First-principles data

orthorhombic SrZn4Si2 in #65 by DFT (r2SCAN) → 4d-projected local density of states at the Fermi level per eV per strontium atom 0.35, 3d-projected local density of states at the Fermi level per eV per zinc atom 0.008, 3p-projected local density of states at the Fermi level per eV per silicon atom 0.21
tetragonal YCo4Sn4Ge2 in #121 by DFT (r2SCAN) → 4d-projected local density of states at the Fermi level per eV per yttrium atom 0.38, 3d-projected local density of states at the Fermi level per eV per cobalt atom 0.67, 5s-projected local density of states at the Fermi level per eV per tin atom 0.028, 5p-projected local density of states at the Fermi level per eV per tin atom 0.18, 4s-projected local density of states at the Fermi level per eV per germanium atom 0.029, 4p-projected local density of states at the Fermi level per eV per germanium atom 0.24